Calculated properties

BeSe0.369S0.631 (F-43m), randomly substituted solid solution by HSE06 → calculated Eg^SOC 3.64 eV, calculated Eg bowing factor 0.60 eV, bowing parameter with spin-orbit coupling 0.67 eV
Y2PtSe (R3m) by HSE06 → calculated Eg^SOC 0.00 eV
Ca0.083Sr0.917Ta2O6 (Pnma), randomly substituted solid solution by HSE06 → calculated Eg^SOC 4.85 eV, calculated Eg bowing factor 0.05 eV
TaNb2Mn (I4/mmm) by r²SCAN → calculated Eg^SOC 0.00 eV
Tl2Te2Se3 (C2/m) by HSE06 → calculated Eg^SOC 0.00 eV
CuAu5 (C2/m) by r²SCAN → calculated Eg^SOC 0.00 eV
YPt2Au (P4/mmm) by r²SCAN → calculated Eg^SOC 0.00 eV
Ta6Cr5Ru (Immm) by r²SCAN → calculated Eg^SOC 0.00 eV
NiInZrTe3 (P2_1/m) by HSE06 → calculated Eg^SOC 0.00 eV
CrRhSnO6 (P4_2nm) by r²SCAN → calculated Eg^SOC 0.00 eV
PdAgAuAl (P4mm) by r²SCAN → calculated Eg^SOC 0.00 eV
Hf3Te4S2 (P3m1) by r2SCAN+rVV10 → calculated Eg^SOC 0.00 eV
SrGa2Bi2 (P2/m) by r2SCAN+rVV10 → calculated Eg^SOC 0.00 eV
BaCuPuSe4 (P2_1/m) by r2SCAN+rVV10 → calculated Eg^SOC 0.00 eV
LuPtAs (P6_3/mmc) by HSE06 → calculated Eg^SOC 0.00 eV
CaMgPt (Pnma) by r²SCAN → calculated Eg^SOC 0.00 eV
Pd8Ga2Te (Immm) by r²SCAN → calculated Eg^SOC 0.00 eV
Pa(SO4)3 (P6_3/m) by r²SCAN → calculated Eg^SOC 0.00 eV
GeSi15 (P1) by HSE06 → calculated Eg^SOC 1.10 eV, density 2.53 g/cm³, ΔE vs. competing phases 4 meV per atom
V6RuIr (Amm2) by r²SCAN → calculated Eg^SOC 0.00 eV
PtAsS (Pca2_1) by r²SCAN → calculated Eg^SOC 0.00 eV
Sr3Al2Sn2 (Immm) by r²SCAN → calculated Eg^SOC 0.00 eV
Ti5RhPt2 (P-4m2) by r²SCAN → calculated Eg^SOC 0.00 eV
La6PtBi2 (P-62m) by r2SCAN+rVV10 → calculated Eg^SOC 0.00 eV